Compound & Symmetry & Case & Theory & Remark & Result \\
\hline
K$_{2}$NaTcO$_{4}$ & I$\bar{4}$, no. 82 & - & r²SCAN & - & energy above the convex hull 42 meV per atom; E$_{coh}$ 4.27 eV per atom; volumetric mass density 3.25 g/cm3 \\
MgMnWO6 & P42nm & - & r²SCAN+U shifted to the HSE06 gap & - & calculated absorption threshold measured from the band-gap energy 0.71 eV; direct absorption edge (α = 10 μm⁻¹) 3.53 eV; linear absorption coefficient (direct transitions, 589 nm) 0.00 per μm; theoretical maximum power conversion efficiency of a 0.5 μm thick solar cell from direct absorption 4.2 % \\
Cs$_{2}$Mg$_{5}$(BF$_{4}$)$_{12}$ & P$\bar{1}$, no. 2 & - & r²SCAN & - & net magnetic moment μ 0.0 μB per atom \\
Sn5(BF4)F9 & P21/c & self-trapped hole & r²SCAN+rVV10 & - & polaron binding energy 1.37 eV; E$_{t}$ − E$_{v}$ 3.00 eV; lattice distortion energy 1.63 eV; activation energy for hopping 0.69 eV \\
Cu$_{2}$AsO$_{4}$ & P$\bar{1}$, no. 2 & - & r²SCAN+U & - & volumetric mass density 5.00 g/cm3; formation energy with respect to competing phases 27 meV per atom \\
RbPO$_{3}$ & P2$_{1}$/c, no. 14 & - & r²SCAN shifted to the HSE06 gap & - & n (E ∥ b, λ = 589 nm) 1.50; refractive index at 589 nm at 39° to the c axis 1.51; refractive index n at 13° from [100] (λ = 589 nm) 1.53 \\
Pd$_{2}$InBi & Pbcm, no. 57 & - & r²SCAN & - & real part of the dielectric constant at a wavelength of 633 nm -12; imaginary dielectric function ε$_{2}$(633 nm) 14 \\
Eu$_{2}$GeO$_{4}$(CO$_{3}$) & P$\bar{1}$, no. 2 & - & r²SCAN & - & m$_{e}$* 36.00 m0 \\
Sr$_{2}$MnReN$_{4}$ & Pmmn, no. 59 & - & r²SCAN & - & ω$_{p}$ 1.00 eV; root mean square (RMS) electron velocity on the Fermi surface 1.59 ×10⁵ m/s; bulk resistivity × electron mean free path 85.8 ×10⁻¹⁶ Ω m²; minimum unscreened plasma frequency 0.59 eV; max. plasma freq. 1.41 eV; product of resistivity and electron mean free path along the most favourable axis 47.3 ×10⁻¹⁶ Ω m² \\
K$_{5}$BiO$_{5}$ & C2, no. 5 & - & r²SCAN & - & energy separation between the two highest valence bands 0.27 eV \\
CdZn$_{2}$S$_{3}$ & I$\bar{4}$m2, no. 119 & - & PBEsol & - & volume 21 A^3/atom \\
RbBiSnS$_{3}$ & P2$_{1}$/m, no. 11 & - & r²SCAN shifted to the HSE06 gap + spin-orbit coupling & - & refractive index n at 11° from [100] (λ = 589 nm) 3.10; refractive index at 589 nm at 29° to the c axis 3.23; n (E ∥ b, λ = 589 nm) 3.31 \\
SrHPO$_{3}$·H$_{2}$O & P2$_{1}$/c, no. 14 & - & r²SCAN+rVV10 & - & mean phonon frequency ⟨ω⟩ for Sr atoms 133 1/cm; mean phonon frequency ⟨ω⟩ for H atoms 1607 1/cm; mean phonon frequency ⟨ω⟩ for P atoms 586 1/cm; mean phonon frequency ⟨ω⟩ for O atoms 447 1/cm \\
BaYCuSe$_{3}$ & Cmcm, no. 63 & - & HSE06 & - & calculated electronic band gap 1.8 eV \\
MgAl$_{2}$B$_{6}$ & P6/mmm, no. 191 & - & SG4 & - & incompressibility 185 GPa \\
CuPdAg$_{4}$ & C2/m, no. 12 & - & MS-B86bl & doubtful: it includes the strain energy of another functional's geometry & formation energy from the elements 0.0 eV per atom \\